With MACE-MPA-0 (machine-learned potential), we obtain for Ti2NbMoC4 (R3m) a volume of the conventional unit cell (hexagonal axes) of 252.6 Å³ and a number of formula units Z of 3.
Calculations on Mo3NbAl2N2 (P3m1) with PET-MAD-S 1.6 (machine-learned potential) yield a unit cell volume (8 atoms) of 103.3 Å³.
Calculations on Pt4AgTiCu4 (Pmmm) with PET-OMat-S (machine-learned potential) yield a volume of the unit cell of 143.4 Å³ and a number of formula units Z of 1.
With r2SCAN+rVV10, we obtain for Nd3Pt2 (R-3) a unit-cell volume (hexagonal axes, Z = 9) of 1172 Å³ and a volume per atom of 26.05 Å³.
Calculations on Nb8Ge (Fmmm) with r2SCAN+rVV10 yield a volume of the unit cell (36 atoms) of 631.7 Å³.
With r²SCAN, we obtain for MnCd7SeTe7 (Pmm2) a cell volume V of 543.6 Å³ and a number of formula units Z of 1.
Calculations on CsRb2MgBr5 (Immm) with mBEEF yield a unit-cell volume (18 atoms) of 687.2 Å³.
Calculations on CdZnSeTe (R3m) with GGA-PBE yield a volume of the conventional unit cell (hexagonal axes) of 353.0 Å³ and a number of formula units Z of 3.